| formula | symmetry | case | lab value | method | remark | result |
|---|---|---|---|---|---|---|
| La2O2(O2) | C2/m | valence-band holes | - | r2SCAN + SOC | - | thermoelectric power at 600 K and a carrier density of 1e+18 cm⁻³ 830 μV K⁻¹; thermoelectric power at 600 K and a carrier density of 1e+19 cm⁻³ 632 μV K⁻¹; thermoelectric power at 600 K and a carrier density of 1e+20 cm⁻³ 434 μV K⁻¹; thermoelectric power at 600 K and a carrier density of 1e+21 cm⁻³ 240 μV K⁻¹ |
| La2PdO2 | I4/mmm | - | - | r2SCAN shifted to the HSE06 gap | - | calculated blueshift of the absorption onset from the bandgap 0.17 eV; threshold energy for direct absorption of 10 per micrometer 1.04 eV; ideal solar cell efficiency η (thickness L = 0.5 μm, direct absorption) 5.1 % |
| GaTiTaO6 | P-421m | (110) surface | - | r2SCAN | - | surface energy per unit area 0.87 J/m^2 |
| Ruddlesden-Popper Sr2HfO4 | I4/mmm | native Hf interstitial (Hf_{i}) | - | r2SCAN with HSE06 band edges | further charges may be stable; The perfect crystal gains by a distortion that a defect or a carrier set off in another calculation, so it is probably unstable at 0 K, and these numbers are for the undistorted form | trap level Et − Ev (4+/2+) 3.91 eV; trap depth Ec − Et (4+/2+) 1.36 eV |
| SrTbAuTe3 | Cmcm | - | - | r2SCAN+rVV10 | - | strontium electric field gradient (Vzz) -1.97 ×10²¹ V/m²; Sr-site field-gradient asymmetry parameter 0.04; magnitude of CQ(Sr) 14.5 MHz; highest-frequency Sr NQR line 2.42 MHz |
| TiNbSn | Cmcm | - | - | r2SCAN | - | size of the spin moment per titanium atom with spin-orbit interaction included 0.48 μB |
| praseodymium borate (PrBO3) | Pnma | absolute temperature 600 K | - | r2SCAN | - | phonon frequency below which 50% of the heat is carried for a grain size of 100 nm 79 cm^-1; phonon frequency below which 90% of the heat is carried for a grain size of 100 nm 299 cm^-1 |
| Tl2TbBiSe4 | P2/m | - | - | r2SCAN+rVV10 | - | Tb–Se nearest-neighbor distance 2.88 Å; Bi–Se nearest-neighbor distance 2.94 Å; Tl–Se nearest-neighbor distance 3.24 Å |
| ScHf3P4 | P2/c | - | - | r2SCAN | - | Sc 3d electron count per atom (filled states) 1.9; occupied Sc 3d band center relative to the Fermi level -3.49 eV; Hf 5d electron count per atom (filled states) 3.1; P 3p electron count per atom (filled states) 3.9; occupied P 3p band center relative to the Fermi level -4.27 eV |
| ordered IrGa0.5Al0.5 | P4/mmm | - | - | r2SCAN | - | stiffness matrix element C11 337 GPa; stiffness matrix element C12 210 GPa; stiffness matrix element C13 205 GPa; stiffness matrix element C33 337 GPa; stiffness matrix element C44 109 GPa; stiffness matrix element C66 113 GPa |
| norrishite (KLiMn2Si4O12) | - | - | density = 3.25 g/cm³ (norrishite 1M, single crystal, measured specific gravity) | r2SCAN+U | - | G-modulus 31.1 GPa; Young's modulus (Y) 82.1 GPa; Poisson's ratio ν 0.32; ρ_calc 3.24 g/cm^3; inverse volume compressibility 57.2 GPa; universal anisotropy 15 |
| Cu3SiTe4 | I-42m | - | - | r2SCAN+rVV10 | - | enthalpy of formation -0.12 eV atom⁻¹ |